Computed values

Task: estimate the DFT-r2SCAN result for intermetallic Sc4PdAg2Al in R-3m, #166 (remark: metallic, and in good metals electrons carry most of the heat).
Answer: bulk/shear modulus ratio 2.60, P-wave velocity VP 5.00 km s⁻¹, shear sound velocity 2.52 km s⁻¹, vm 2.83 km s⁻¹, θD 314 K and κ_min 0.78 W m⁻¹ K⁻¹

Q: What does DFT-r2SCAN give for Y3Mg3IrPtCu in P-6, #174 (remark: metallic, and in good metals electrons carry most of the heat)?
A: The bulk/shear modulus ratio is 3.08, the P-wave velocity VP is 4.13 km s⁻¹, the shear sound velocity is 1.96 km s⁻¹, the vm is 2.21 km s⁻¹, the θD is 239 K and the κ_min is 0.59 W m⁻¹ K⁻¹.